Simulation summary

1. trigonal Cu2MgYGe2 (space group P-3m1, No. 164): DFT (r2SCAN) free-carrier plasma frequency 5.04 eV, rms Fermi velocity ⟨v_F²⟩^(1/2) 7.10 ×10⁵ m/s, ρ_0 × λ 14.8 ×10⁻¹⁶ Ω m², lowest Drude plasma frequency 4.69 eV, max. plasma freq. 5.67 eV, resistivity–mean free path product along the best axis 11.8 ×10⁻¹⁶ Ω m²